First-principles data

When cubic Sc₆YS₈ (space group Fm3̄m) is calculated with DFT (r2SCAN), the resistivity rise at 300 K is 0.37 % per K, the resistivity at 77 K is 4.7 μΩ cm, the resistivity of 8nm wire along best of three axes at 300 K is 44 μΩ cm, the current weighted mean free path at 300 K is 4.7 nm, the Drude lifetime at 300 K is 7.3 fs and the electronic thermal conductivity by Wiedemann Franz at 300 K is 22 W/(m K).

We ran DFT (r2SCAN) on hexagonal In₃IrRhZr₃ (space group P6̄) and found that its resistivity rise at 300 K is 0.35 % per K, its resistivity at 77 K is 5.1 μΩ cm, its resistivity of 8nm wire along best of three axes at 300 K is 21 μΩ cm, its current weighted mean free path at 300 K is 8.2 nm, its Drude lifetime at 300 K is 14 fs and its electronic thermal conductivity by Wiedemann Franz at 300 K is 25 W/(m K).

We ran DFT (r2SCAN) on tetragonal GaY₅Se₄ (space group I4/m) and found that its resistivity rise at 300 K is 0.36 % per K, its resistivity at 77 K is 4.5 μΩ cm, its resistivity of 8nm wire along best of three axes at 300 K is 40 μΩ cm, its current weighted mean free path at 300 K is 8.3 nm, its Drude lifetime at 300 K is 12 fs and its electronic thermal conductivity by Wiedemann Franz at 300 K is 26 W/(m K).

When orthorhombic Sc₃As₂ (space group Pnma) is calculated with DFT (r2SCAN), the resistivity rise at 300 K is 0.37 % per K, the resistivity at 77 K is 12 μΩ cm, the resistivity of 8nm wire along best of three axes at 300 K is 57 μΩ cm, the current weighted mean free path at 300 K is 4.1 nm, the Drude lifetime at 300 K is 17 fs and the electronic thermal conductivity by Wiedemann Franz at 300 K is 8.3 W/(m K).

We ran PBEsol with spin–orbit coupling on hexagonal In₃Rh₂Hf₃ (space group P6̄2m) and found that its resistivity rise at 300 K is 0.35 % per K, its resistivity at 77 K is 5.9 μΩ cm, its resistivity of 8nm wire along best of three axes at 300 K is 22 μΩ cm, its current weighted mean free path at 300 K is 6.8 nm, its Drude lifetime at 300 K is 13 fs and its electronic thermal conductivity by Wiedemann Franz at 300 K is 24 W/(m K).

We ran DFT (r2SCAN) on orthorhombic ZnPdIrCa₂ (space group Imm2) and found that its resistivity rise at 300 K is 0.35 % per K, its resistivity at 77 K is 2.7 μΩ cm, its resistivity of 8nm wire along best of three axes at 300 K is 27 μΩ cm, its current weighted mean free path at 300 K is 14 nm, its Drude lifetime at 300 K is 19 fs and its electronic thermal conductivity by Wiedemann Franz at 300 K is 53 W/(m K).

We ran DFT (r2SCAN) on cubic In₂AuNa₃ (space group Fd3̄m) and found that its resistivity rise at 300 K is 0.34 % per K, its resistivity at 77 K is 16 μΩ cm, its resistivity of 8nm wire along best of three axes at 300 K is 120 μΩ cm, its current weighted mean free path at 300 K is 4.8 nm, its Drude lifetime at 300 K is 9.0 fs and its electronic thermal conductivity by Wiedemann Franz at 300 K is 9.7 W/(m K).

We ran PBEsol with spin–orbit coupling on tetragonal AuLaSb₂ (space group P4/nmm) and found that its resistivity rise at 300 K is 0.34 % per K, its resistivity at 77 K is 8.3 μΩ cm, its resistivity of 8nm wire along best of three axes at 300 K is 56 μΩ cm, its current weighted mean free path at 300 K is 6.3 nm, its Drude lifetime at 300 K is 7.5 fs and its electronic thermal conductivity by Wiedemann Franz at 300 K is 18 W/(m K).

When cubic GaRhV₆ (space group Pm3̄) is calculated with DFT (r2SCAN), the resistivity rise at 300 K is 0.38 % per K, the resistivity at 77 K is 10 μΩ cm, the resistivity of 8nm wire along best of three axes at 300 K is 110 μΩ cm, the current weighted mean free path at 300 K is 1.7 nm, the Drude lifetime at 300 K is 6.1 fs and the electronic thermal conductivity by Wiedemann Franz at 300 K is 7.6 W/(m K).

We ran DFT (r2SCAN) on half-Heusler SnCuMg and found that its resistivity rise at 300 K is 0.36 % per K, its resistivity at 77 K is 0.92 μΩ cm, its resistivity of 8nm wire along best of three axes at 300 K is 18 μΩ cm, its current weighted mean free path at 300 K is 19 nm, its Drude lifetime at 300 K is 17 fs and its electronic thermal conductivity by Wiedemann Franz at 300 K is 130 W/(m K).

When Lu4PdGa12 (space group Im-3m) is calculated with DFT (r2SCAN), the resistivity rise at 300 K is 0.35 % per K, the resistivity at 77 K is 4.6 μΩ cm, the resistivity of 8nm wire along best of three axes at 300 K is 58 μΩ cm, the current weighted mean free path at 300 K is 12 nm, the Drude lifetime at 300 K is 15 fs and the electronic thermal conductivity by Wiedemann Franz at 300 K is 29 W/(m K).

We ran PBEsol with spin–orbit coupling on tetragonal Ir₂SrGe₂ (space group I4/mmm) and found that its resistivity rise at 300 K is 0.35 % per K, its resistivity at 77 K is 3.4 μΩ cm, its resistivity of 8nm wire along best of three axes at 300 K is 27 μΩ cm, its current weighted mean free path at 300 K is 12 nm, its Drude lifetime at 300 K is 17 fs and its electronic thermal conductivity by Wiedemann Franz at 300 K is 38 W/(m K).

We ran PBEsol with spin–orbit coupling on rock-salt YSb (space group Fm-3m) and found that its resistivity rise at 300 K is 0.36 % per K, its resistivity at 77 K is 3.1 μΩ cm, its current weighted mean free path at 300 K is 26 nm, its Drude lifetime at 300 K is 35 fs, its electronic thermal conductivity by Wiedemann Franz at 300 K is 37 W/(m K) and its plasma energy is 2.7 eV.

When tetragonal Cu₈BaAs₄ (space group I4/m) is calculated with DFT (PBEsol), the resistivity rise at 300 K is 0.35 % per K, the resistivity at 77 K is 6.3 μΩ cm, the resistivity of 8nm wire along best of three axes at 300 K is 30 μΩ cm, the current weighted mean free path at 300 K is 6.4 nm, the Drude lifetime at 300 K is 13 fs and the electronic thermal conductivity by Wiedemann Franz at 300 K is 22 W/(m K).

When Th3P4-type La₃S₄ is calculated with DFT (r2SCAN), the resistivity rise at 300 K is 0.35 % per K, the resistivity at 77 K is 67 μΩ cm, the resistivity of 8nm wire along best of three axes at 300 K is 380 μΩ cm, the current weighted mean free path at 300 K is 0.82 nm, the Drude lifetime at 300 K is 3.1 fs and the electronic thermal conductivity by Wiedemann Franz at 300 K is 2.1 W/(m K).

When tetragonal ZnPd₅Se (space group P4/mmm) is calculated with DFT (r2SCAN), the resistivity rise at 300 K is 0.35 % per K, the resistivity at 77 K is 5.8 μΩ cm, the resistivity of 8nm wire along best of three axes at 300 K is 47 μΩ cm, the current weighted mean free path at 300 K is 12 nm, the Drude lifetime at 300 K is 19 fs and the electronic thermal conductivity by Wiedemann Franz at 300 K is 25 W/(m K).

When CrB-type NiZr is calculated with DFT (r2SCAN), the resistivity rise at 300 K is 0.36 % per K, the resistivity at 77 K is 4.2 μΩ cm, the resistivity of 8nm wire along best of three axes at 300 K is 31 μΩ cm, the current weighted mean free path at 300 K is 7.2 nm, the Drude lifetime at 300 K is 14 fs and the electronic thermal conductivity by Wiedemann Franz at 300 K is 30 W/(m K).

When Ta (space group Im-3m) is calculated with PBEsol with spin–orbit coupling, the resistivity rise at 300 K is 0.35 % per K, the resistivity at 77 K is 2.5 μΩ cm, the resistivity of 8nm wire along best of three axes at 300 K is 19 μΩ cm, the current weighted mean free path at 300 K is 3.5 nm, the Drude lifetime at 300 K is 4.7 fs and the electronic thermal conductivity by Wiedemann Franz at 300 K is 56 W/(m K).

When tetragonal zirconium silicon telluride (space group P4/nmm) is calculated with DFT (r2SCAN), the resistivity rise at 300 K is 0.39 % per K, the resistivity at 77 K is 2.0 μΩ cm, the resistivity of 8nm wire along best of three axes at 300 K is 35 μΩ cm, the current weighted mean free path at 300 K is 15 nm, the Drude lifetime at 300 K is 21 fs and the electronic thermal conductivity by Wiedemann Franz at 300 K is 38 W/(m K).

When tetragonal Sc₅Sb₄Te (space group I4/m) is calculated with DFT (r2SCAN), the resistivity rise at 300 K is 0.37 % per K, the resistivity at 77 K is 2.6 μΩ cm, the resistivity of 8nm wire along best of three axes at 300 K is 38 μΩ cm, the current weighted mean free path at 300 K is 15 nm, the Drude lifetime at 300 K is 25 fs and the electronic thermal conductivity by Wiedemann Franz at 300 K is 37 W/(m K).

We ran DFT (r2SCAN) on NiP3 (space group Im-3) and found that its resistivity rise at 300 K is 0.45 % per K, its resistivity at 77 K is 4.0 μΩ cm, its resistivity of 8nm wire along best of three axes at 300 K is 87 μΩ cm, its current weighted mean free path at 300 K is 3.7 nm, its Drude lifetime at 300 K is 10 fs and its electronic thermal conductivity by Wiedemann Franz at 300 K is 11 W/(m K).